compound  space group  system  method  remark  result
Fm-3m VN(100) on a F-43m CdSe(100) substrate  -  -  r2SCAN+rVV10  -  shortest nearest-neighbor distance across the interface 2.38 angstrom; potential step due to the interface dipole -0.57 eV
BaGa$_{2}$O$_{3}$S(110) surface  Imm2, No. 44  O termination above O and BaGa$_{2}$, from the bulk band edges  r2SCAN  -  CBM depth below vacuum 3.1 eV
Pd15PtIn4  P4/mmm  -  r2SCAN  -  N_4d(E$_{F}$) of Pd in states/(eV·Pd atom) 0.90; N_5d(E$_{F}$) of Pt in states/(eV·Pt atom) 1.72; N_5s(E$_{F}$) of In in states/(eV·In atom) 0.13; N_5p(E$_{F}$) of In in states/(eV·In atom) 0.14
Nb$_{4}$Sn$_{2}$C  Pbam, No. 55  -  r2SCAN  -  n(C 2p) per atom summed over filled states 3.1; occupied C 2p band center relative to the Fermi level -4.49 eV
ordered In$_{0.5}$Ga$_{0.5}$N  Pmc2$_{1}$, No. 26  point defect V$_{In}$, μ$_{i}$ fixed by the host's decomposition phases  r2SCAN with HSE06 band edges  -  formation energy at the VBM for charge state +3 3.96 eV; formation energy at the VBM for charge state +2 4.71 eV; formation energy at the VBM for charge state 0 5.98 eV; formation energy at the VBM for charge state -1 7.15 eV; formation energy at the VBM for charge state -2 8.71 eV; formation energy at the VBM for charge state -3 10.79 eV
Mn$_{4}$Co$_{8}$Al$_{3}$Ge  R-3m, No. 166  -  r2SCAN  metallic, and in good metals electrons carry most of the heat  ratio of bulk to shear moduli (K/G) 1.71; speed of sound (longitudinal) 6.81 km s⁻¹; transverse sound velocity 3.90 km s⁻¹; average sound speed v$_{avg}$ 4.34 km s⁻¹; θ$_{Debye}$ 574 K; lower limit of lattice thermal conductivity 1.6 W/(m·K)
MgPd$_{2}$PtO$_{6}$  Cmmm, No. 65  point defect V$_{Pt}$  HSE06  -  (−1/0) defect level above the top of the valence band 0.01 eV; (−1/0) defect level below the bottom of the conduction band 0.48 eV; (−2/−1) defect level above the top of the valence band 0.04 eV; (−2/−1) defect level below the bottom of the conduction band 0.44 eV
GdCo$_{2}$In  Pmma, No. 51  -  r2SCAN  -  volume 18 A^3/atom
Tl3Ga9O2S13  P-6  -  r2SCAN  -  average second-order on-site IFC of Tl atoms 13 N/m; average second-order on-site IFC of Ga atoms 210 N/m; average second-order on-site IFC of O atoms 229 N/m; average second-order on-site IFC of S atoms 145 N/m
TaW$_{2}$Mo  Immm, No. 71  pressure: 8 GPa  HSE06  -  DOS near E$_{F}$ (about ±0.2 eV) 0.309 states/eV per atom; average Fermi velocity 8.839 10⁵ m/s
CsFeMo2O8  P-3m1  -  HSE06  -  highest Fe on-site moment magnitude within atom-centered spheres 4.09 Bohr magnetons
LaZnGeBr  R-3m  -  r2SCAN+rVV10 shifted to the HSE06 gap  -  long-wavelength index of refraction 3.42; high-frequency dielectric constant ε$_{∞}$ 11.7; real refractive index (589 nm) 3.96; long-wavelength birefringence 0.138; birefringence (λ = 589 nm) 0.770; direct absorption edge (α = 1 μm⁻¹) 1.32 eV
NaFeO$_{6}$Br  P312, No. 149  -  HSE06  doubtful: two programs disagree under PBEsol  lowest zone-centre optic mode frequency (negative when imaginary) 142.8 cm⁻¹
RbNiNpS$_{3}$  P2$_{1}$/m, No. 11  -  r2SCAN+rVV10  -  D(E$_{F}$) with spin-orbit interaction 0.28 per eV per atom
BaMn$_{3}$Fe$_{3}$O$_{11}$  Cmcm, No. 63  -  r2SCAN+U  -  saturation magnetisation μ_0M_s 0.30 T
Ca$_{2}$Co$_{2}$Si$_{2}$C  C2/m, No. 12  -  r2SCAN  -  Bader volume averaged over Ca sites 12.8 Å^3; Bader volume averaged over Co sites 14.7 Å^3; Bader volume averaged over Si sites 20.3 Å^3; Bader volume averaged over C sites 13.8 Å^3
Ti$_{4}$C$_{2}$AsSe  P-6m2, No. 187  -  r2SCAN  -  reflectance at 450 nm 38 %; reflectance at 550 nm 42 %; reflectance at 633 nm 49 %; reflectance at 650 nm 50 %
CaPdF4  I4/mcm  -  r2SCAN+SOC  The undoped crystal's own electrons and holes change the coefficient by 10 μV/K or more up to 10¹⁹ per cm³ at 900 K, and the second set's often at heavier doping and lower temperature too. Those values, of which some even have their sign reversed, hang on the gap, and on giving electrons and holes the same relaxation time. r2SCAN usually makes a gap too narrow. HSE06 gives these bands a gap of 3.42 eV; The holes are so heavy that they may hop rather than move in bands, which the calculation assumes  thermopower of the undoped material at 900 K assuming DOS-proportional scattering -828 μV/K
Gd2Ni2SnGe  P-6m2  1 + 1 superlattice  PET-OMat-S (machine-learned potential)  -  ΔH$_{f}$ -0.6 eV per atom
Ga2Al3Bi5  I-4m2  -  PET-OMat-S+D3(BJ) (machine-learned potential)  -  bulk modulus 42 GPa
Cu2HgSnSeS3  Cm  interstitial H  r2SCAN with HSE06 band edges  -  (0/+1) defect level above the top of the valence band 0.61 eV; (0/+1) defect level below the bottom of the conduction band 0.01 eV
Hg3CdS4  I-42m  -  HSE06  -  calculated minimum vertical gap between the valence and conduction bands 0.82 eV; bandgap calculated with spin–orbit coupling (SOC) 0.80 eV
Ti$_{3}$W$_{2}$N$_{6}$  R-3m, No. 166  -  r2SCAN  -  crystallographic density D$_{x}$ 8.63 g cm⁻³; energy of cohesion 6.44 eV per atom; total density of states (TDOS) at E$_{F}$ 0.48 per eV per atom
K$_{2}$ZnPt$_{2}$O$_{6}$  C2/m, No. 12  -  r2SCAN  -  ΔH$_{f}$ -1.2 eV per atom